With HSE12, we obtain for ZrBaP2O8 (P-3m1, trigonal) a conventional cell volume (12 atoms) of 181.2 Å³ and a volume per atom of 15.10 Å³. With r2SCAN, we obtain for PuCs4F7 (C2/m, monoclinic) a conventional cell volume of 642.5 Å³, a number of atoms in the cell of 24 and a volume per atom of 26.77 Å³.